## trigonal In2Al4N5P in P3m1, no. 156, on the lattice of Ga2Al4N5P
r²SCAN results
softest optical mode frequency at q = 0 (negative if unstable): 30.62 1/cm

## α-YC2
CHGNet 0.3.0 (machine-learned potential) results
softest optical mode frequency at q = 0 (negative if unstable): 143.7 1/cm

## tetragonal AlB2P2As in I-4m2, no. 119, +1.5% biaxial strain in the (100) plane
r²SCAN results
softest optical mode frequency at q = 0 (negative if unstable): 162.5 1/cm
lattice thermal conductivity at 300 K, averaged over x, y and z: 111.6 W m-1 K-1
lattice thermal conductivity κ⊥ (normal to c) at 300 K: 133.0 W m-1 K-1
orientation-averaged phonon thermal conductivity at 300 K for isotopically pure material: 113.9 W m-1 K-1

## cubic NaAg3ZrTe4 in P-43m, no. 215
PBEsol results
softest optical mode frequency at q = 0 (negative if unstable): 37.39 1/cm
mean clamped-ion dielectric constant: 6.889
directionally averaged long-wavelength refractive index: 2.625
Δn (ne − no): 0.000

## cubic PdIn in Pm-3m, no. 221, -1% biaxial strain in the (111) plane
r²SCAN results
softest optical mode frequency at q = 0 (negative if unstable): 132.9 1/cm

## orthorhombic WMoIrCo in Pmmm, no. 47
SevenNet-l3i5 (machine-learned potential) results
softest optical mode frequency at q = 0 (negative if unstable): 38.44 1/cm

## rhombohedral La2NCl in R-3m, no. 166
PBEsol results
softest optical mode frequency at q = 0 (negative if unstable): 108.2 1/cm
phonon-limited in-plane resistivity ρab at 300 K: 15.27 uOhm cm
phonon-limited resistivity along the c axis at 300 K: 181.8 uOhm cm
electron-phonon coupling parameter: 0.155
average distance an electron travels between collisions at 300 K: 15.27 nm

## rhombohedral ordered Cd0.6Hg0.4S in R3m, no. 160, -3% uniaxial strain along [0001], other dimensions held
PBEsol results
softest optical mode frequency at q = 0 (negative if unstable): 18.79 1/cm

## hexagonal BaNiO3 in P63mc, no. 186, +0.8% uniaxial strain along [1-100]
PBEsol results
softest optical mode frequency at q = 0 (negative if unstable): 40.95 1/cm

## Na2Nb2Se3O in P3m1
MACE-MPA-0 (machine-learned potential) results
softest optical mode frequency at q = 0 (negative if unstable): 31.54 1/cm

## tetragonal RhCo2Sn in P4/mmm, no. 123
HSEsol results
softest optical mode frequency at q = 0 (negative if unstable): 131.7 1/cm

## hexagonal YNi2Zn3 in P6/mmm, no. 191
PBEsol results
softest optical mode frequency at q = 0 (negative if unstable): 96.19 1/cm
phonon-limited in-plane resistivity ρab at 300 K: 16.93 uOhm cm
phonon-limited resistivity along the c axis at 300 K: 7.731 uOhm cm
electron-phonon coupling parameter: 0.335
average distance an electron travels between collisions at 300 K: 8.088 nm

## orthorhombic La2TaNb3Co4 in C222, no. 21
PBEsol results
softest optical mode frequency at q = 0 (negative if unstable): 69.64 1/cm

## trigonal SnGe4Si7 in P3m1, no. 156
PET-OMat-S (machine-learned potential) results
softest optical mode frequency at q = 0 (negative if unstable): 38.61 1/cm

## rhombohedral In3Al2P2As3 in R3m, no. 160
r²SCAN results
softest optical mode frequency at q = 0 (negative if unstable): 37.25 1/cm

## Be3MgSeTe3 in R3m, -2.4% uniaxial strain along [0001], other dimensions held
HSE06 results
softest optical mode frequency at q = 0 (negative if unstable): 36.49 1/cm

## rhombohedral SrMg2TeO6 in R-3, no. 148, at 7.5 GPa
PBEsol results
softest optical mode frequency at q = 0 (negative if unstable): 103.9 1/cm
mean clamped-ion dielectric constant: 3.446
directionally averaged long-wavelength refractive index: 1.857
Δn (ne − no): 0.050

## tetragonal Ag2CdPbS4 in I-42m, no. 121
r²SCAN results
softest optical mode frequency at q = 0 (negative if unstable): 34.07 1/cm

## rhombohedral ordered Ge0.1Si0.9 in R3m, no. 160
PBEsol results
softest optical mode frequency at q = 0 (negative if unstable): 68.22 1/cm

## BaLaZn2Si2 in P-3m1
HSE03 results
softest optical mode frequency at q = 0 (negative if unstable): 72.57 1/cm

## orthorhombic BeZnS2 in Pmc21, no. 26
PBEsol results
softest optical mode frequency at q = 0 (negative if unstable): 76.36 1/cm
mean clamped-ion dielectric constant: 5.739
lattice thermal conductivity at 300 K, averaged over x, y and z: 24.19 W m-1 K-1
orientation-averaged phonon thermal conductivity at 300 K for isotopically pure material: 25.86 W m-1 K-1
directionally averaged long-wavelength refractive index: 2.396

## Ti2SSeTe2 in P3m1
r2SCAN+D3(BJ) results
softest optical mode frequency at q = 0 (negative if unstable): 23.16 1/cm

## tetragonal Sc3PtIn2 in P4/mmm, no. 123
BLYP results
softest optical mode frequency at q = 0 (negative if unstable): 45.44 1/cm

## orthorhombic Ba2In2O5 in Ima2, no. 46, +1% biaxial strain in the (001) plane
PBEsol results
softest optical mode frequency at q = 0 (negative if unstable): 78.98 1/cm

## orthorhombic N2O in Pnma, no. 62
r2SCAN+D3(BJ) results
softest optical mode frequency at q = 0 (negative if unstable): 26.38 1/cm

## Fr2CuBr5 in P4/mmm
HSE06 results
remark: doubtful: it relaxed to a cell whose proportions differ from the given one's by over 8%
softest optical mode frequency at q = 0 (negative if unstable): 25.06 1/cm

## Ca4CdTe5 in I4/mmm
r²SCAN results
softest optical mode frequency at q = 0 (negative if unstable): -35.56 1/cm

## fluorite-type PtSn2, +2.4% biaxial strain in the (110) plane
HSE06 results
softest optical mode frequency at q = 0 (negative if unstable): 108.4 1/cm

## orthorhombic CsAgO2 in Pmmm, no. 47
r²SCAN results
softest optical mode frequency at q = 0 (negative if unstable): 58.05 1/cm

## TiSn2Se6 in P-31m
rVV10 results
softest optical mode frequency at q = 0 (negative if unstable): -33.13 1/cm

## rhombohedral Ba2SiAl in R3m, no. 160
PBEsol results
softest optical mode frequency at q = 0 (negative if unstable): 44.22 1/cm

## trigonal InGa2AsSb2 in P3m1, no. 156
LDA results
softest optical mode frequency at q = 0 (negative if unstable): 34.92 1/cm